Simulation summary

When monoclinic Ga3Ni5Sc4 (space group #6) is calculated with DFT (PBE), the total spin moment is 0.00 μB/formula unit.
When anti-Ruddlesden-Popper Ca4Sb2O (space group #139) is calculated with DFT (r2SCAN), the total magnetic moment is 0.00 μB/formula unit.
When monoclinic Rb2HgHF6 (space group #12) is calculated with DFT (r2SCAN), the M_tot is 0.00 μB per formula unit.
We ran DFT (PBE) on monoclinic potassium triiodide (KI3) (space group #12) and found that its magnetic moment is 0.00 μB/formula unit.
We ran DFT (PBE) on tetragonal AlCuCoV (space group #99) (remark: another spin order may be lower) and found that its magnetic moment is 0.54 μB/formula unit.
When orthorhombic V2LiN3 (space group #63) is calculated with DFT (PBEsol), the total magnetic moment is 0.00 μB per formula unit.
When orthorhombic Co5MoTa6 (space group #71) is calculated with mBEEF (remark: not the ground state), the M_tot is 8.81 μB per formula unit.
When cubic Pt3Li2 (space group #212) is calculated with DFT (r2SCAN), the total spin moment per formula unit is 0.00 μB.
When tetragonal NiNaCsF4 (space group #107) is calculated with vdW-DF-cx (remark: another spin order may be lower), the total magnetic moment is 2.00 μB per formula unit.
We ran BEEF-vdW on hexagonal Hg2U (space group #191) (remark: other calculations of this phase find no net moment) and found that its total spin moment is 3.55 μB per formula unit.
We ran DFT (r2SCAN) on hexagonal Al3CrY3Ge2 (space group #189) and found that its magnetic moment is 0.00 μB/formula unit.
We ran DFT (r2SCAN) on Re3BC (space group P63mc) and found that its net magnetic moment is 0.00 μB per formula unit.
We ran r²SCAN+rVV10 on cubic Ni3Mo3N (space group #227) (remark: the magnetic order is undecided) and found that its total spin moment is 0.00 μB/formula unit.
When trigonal Ni3CsGe3 (space group #164) is calculated with r²SCAN+rVV10 (remark: the magnetic order is undecided), the magnetic moment per formula unit is 0.15 μB.
We ran r²SCAN+U on triclinic MnAgLi2Cl6 (space group #1) and found that its total spin moment is 4.0 μB per formula unit.
We ran DFT (r2SCAN) on orthorhombic GdLa7O12 (space group #24) and found that its M_tot is 7.0 μB per formula unit.
When L10 NiFe (space group P4/mmm) is calculated with DFT (PBE), the magnetic moment is 3.26 μB per formula unit.
We ran DFT (PBEsol) on monoclinic NiPt4 (space group #12) (remark: other calculations of this phase find no net moment) and found that its magnetic moment is 1.45 μB/formula unit.
When rhombohedral MnAuS2 (space group #166) is calculated with DFT (PBEsol), the magnetic moment is 0.00 μB per formula unit.
When orthorhombic GaLi7Si2 (space group #38) is calculated with DFT (r2SCAN), the magnetic moment is 0.00 μB/formula unit.
We ran DFT (r2SCAN) on orthorhombic NpUSe5 (space group #59) (remark: the magnetic order is undecided) and found that its net magnetic moment is 5.78 μB/formula unit.
When monoclinic RbH6Si12C12O3I (space group #11) is calculated with DFT (r2SCAN), the net moment is 0.00 μB/formula unit.
When orthorhombic Co2FeB (space group #62) is calculated with DFT (PBE), the total spin moment per formula unit is 4.51 μB.
We ran DFT (r2SCAN) on CoCu (space group P-3m1) (remark: the magnetic order is undecided) and found that its total spin moment is 0.00 μB/formula unit.